[DFT (r2SCAN)] Ti3Nb2Pd in P4/mmm: unit cell volume (6 atoms) = 100.3 Å³
[r2SCAN+rVV10] Ti3Si5C8 in P3m1: unit cell volume = 180.6 Å³, number of atoms in the cell = 16
[r2SCAN+rVV10] scheelite-type lead tungstate in I4_1/a: unit cell volume (Z = 4) = 354.7 Å³
[DFT (PBEsol)] Pd5SeY in P4/mmm: conventional cell volume (Z = 1) = 117.6 Å³
[DFT (PBEsol)] As3Cl3Cs4 in Cm: cell volume (Z = 2) = 801.9 Å³
[DFT (PBEsol)] O8TiV3 in Cmmm: cell volume V = 235.3 Å³, number of formula units Z = 2
[r2SCAN+D4] GaSi4Te in R3m: volume of the unit cell (hexagonal axes) = 837.0 Å³, number of formula units Z = 6
[r2SCAN+U] O6RuTi2 in P2_1/c: unit cell volume = 189.2 Å³, number of atoms in the cell = 18, volume per atom = 10.51 Å³
[DFT (r2SCAN)] MoCo5 in P-62m (remark: doubtful): conventional cell volume = 67.94 Å³, number of formula units Z = 1
[MACE-MPA-0 (machine-learned potential)] CsO2Sc in R-3m: volume of the conventional unit cell (hexagonal axes, Z = 3) = 199.4 Å³
[r2SCAN+rVV10] La2Rb3SmTe6 in C2/m: volume of the unit cell (Z = 2) = 950.6 Å³
[DFT (r2SCAN)] LiLaF4 in I41/a: unit cell volume (Z = 4) = 328.8 Å³
[EAM (force field)] AgAl2Cu in P-6m2 (remark: doubtful: it relaxed to a cell whose proportions differ from the given one's by over 8%): cell volume V (Z = 1) = 62.43 Å³
[DFT (r2SCAN)] NiAs-type titanium monoselenide: unit-cell volume = 72.24 Å³, number of atoms in the cell = 4
[DFT (r2SCAN)] HfFeB2 in Pnma: conventional cell volume (Z = 4) = 163.8 Å³, volume per atom = 10.24 Å³
[r2SCAN+rVV10] As4Se3Te3 in Cm: volume of the conventional unit cell = 519.6 Å³, number of formula units Z = 2
[DFT-LDA] Hf2N5W2 in C2/m: unit cell volume = 198.2 Å³, number of formula units Z = 2
[vdW-DF-cx] L12-ordered CoPt3: unit cell volume (Z = 1) = 56.64 Å³
[WC] CuKNa2O2 in I4/mmm: volume of the conventional unit cell (Z = 2) = 195.6 Å³
[vdW-DF-cx] Ba4ClSbTe2 in I4/mmm: unit cell volume (Z = 2) = 652.9 Å³
[DFT (r2SCAN)] Na3Ir(NO2)6 (sodium hexanitroiridate(III)) in R-3m: cell volume V (hexagonal axes, 66 atoms) = 803.2 Å³, volume per atom = 12.17 Å³
[DFT-LDA] AgLa2Sb4Zn in P-4m2: cell volume (Z = 1) = 200.6 Å³
[DFT (r2SCAN)] Ba2O in P3m1: volume of the conventional unit cell (Z = 1) = 102.4 Å³
[hybrid DFT (HSE06)] HfIr2 in Cmmm: cell volume V = 190.4 Å³, number of atoms in the cell = 12